Computed values

## Co1 In2 Sc3 [P4/mmm, No. 123], (110) face, 9.0 Å thin film
r2SCAN+rVV10 results
E_vac − E_F: 3.95 eV

## Ba5Ga2As [I4/mcm]
r2SCAN results
intraband plasma frequency: 1.85 eV
√⟨v_F²⟩: 3.55 ×10⁵ m/s
ρ·λ: 54.2 ×10⁻¹⁶ Ω m²
lowest plasma frequency ω_p: 1.00 eV
largest principal plasma frequency: 2.15 eV
resistivity scaling figure of merit ρλ for the best axis: 40.5 ×10⁻¹⁶ Ω m²